DFT results

Formula  Symmetry  Functional  Remark  Result
cristobalite-like BPO4  -  r²SCAN  signs depend on the cell's orientation  ionic Pockels tensor component r63^ion -0.06 pm/V; ionic Pockels tensor component r41^ion -0.07 pm/V; ionic Pockels tensor component r13^ion -0.35 pm/V; ionic Pockels tensor component r51^ion -0.23 pm/V
ordered In0.5Ga0.5PS4  P222, no. 16  r2SCAN and r2SCAN+rVV10  signs depend on the cell's orientation  ionic Pockels tensor component r41^ion -1.77 pm/V; ionic Pockels tensor component r52^ion -0.42 pm/V; ionic Pockels tensor component r63^ion -0.26 pm/V
ZnCa2P2  Cmc2_1, no. 36  r²SCAN  signs depend on the cell's orientation  ionic Pockels tensor component r23^ion 0.77 pm/V; ionic Pockels tensor component r51^ion -0.15 pm/V; ionic Pockels tensor component r33^ion -0.51 pm/V; ionic Pockels tensor component r13^ion 0.33 pm/V; ionic Pockels tensor component r42^ion -0.22 pm/V
NaAlP2S6  Fdd2  r²SCAN  signs depend on the cell's orientation  ionic Pockels tensor component r13^ion 0.20 pm/V; ionic Pockels tensor component r33^ion -0.27 pm/V; ionic Pockels tensor component r23^ion 0.83 pm/V; ionic Pockels tensor component r51^ion 0.06 pm/V; ionic Pockels tensor component r42^ion 0.10 pm/V
CdSrK2Sb2  Pmc2_1, no. 26  r2SCAN and r2SCAN+rVV10  signs depend on the cell's orientation  ionic Pockels tensor component r23^ion 0.78 pm/V; ionic Pockels tensor component r42^ion 0.32 pm/V; ionic Pockels tensor component r51^ion -0.09 pm/V; ionic Pockels tensor component r33^ion 2.98 pm/V; ionic Pockels tensor component r13^ion 1.09 pm/V
NbAg3Se4  P-43m, no. 215  r2SCAN and r2SCAN+rVV10  signs depend on the cell's orientation  ionic Pockels tensor component r41^ion -0.14 pm/V
Te2O5  P2_1, no. 4  r²SCAN  signs depend on the cell's orientation  ionic Pockels tensor component r22^ion 2.60 pm/V; ionic Pockels tensor component r43^ion 2.34 pm/V; ionic Pockels tensor component r32^ion 2.04 pm/V; ionic Pockels tensor component r41^ion -0.48 pm/V; ionic Pockels tensor component r63^ion 0.43 pm/V; ionic Pockels tensor component r52^ion 0.60 pm/V
Ba3Pb2(BO3)3Br  C2221  r²SCAN  signs depend on the cell's orientation  ionic Pockels tensor component r52^ion 0.81 pm/V; ionic Pockels tensor component r41^ion 0.79 pm/V; ionic Pockels tensor component r63^ion 0.37 pm/V
GaAg2BSe4  I-4, no. 82  r²SCAN  signs depend on the cell's orientation  ionic Pockels tensor component r41^ion -1.08 pm/V; ionic Pockels tensor component r63^ion -0.40 pm/V; ionic Pockels tensor component r51^ion 0.15 pm/V; ionic Pockels tensor component r13^ion -0.04 pm/V
wurtzite ZnO  -  r²SCAN  signs depend on the cell's orientation  ionic Pockels tensor component r33^ion -0.71 pm/V; ionic Pockels tensor component r13^ion -0.23 pm/V; ionic Pockels tensor component r51^ion 0.12 pm/V
ZnSr2P2  Cmc2_1, no. 36  r2SCAN and r2SCAN+rVV10  signs depend on the cell's orientation  ionic Pockels tensor component r13^ion 0.85 pm/V; ionic Pockels tensor component r23^ion 1.26 pm/V; ionic Pockels tensor component r42^ion -0.19 pm/V; ionic Pockels tensor component r33^ion -1.12 pm/V; ionic Pockels tensor component r51^ion 0.09 pm/V
Cu2ZnSiTe3S  Cm  r²SCAN  signs depend on the cell's orientation  ionic Pockels tensor component r42^ion -0.42 pm/V; ionic Pockels tensor component r23^ion 0.26 pm/V; ionic Pockels tensor component r13^ion 0.08 pm/V; ionic Pockels tensor component r51^ion -0.52 pm/V; ionic Pockels tensor component r33^ion -0.01 pm/V; ionic Pockels tensor component r53^ion 0.38 pm/V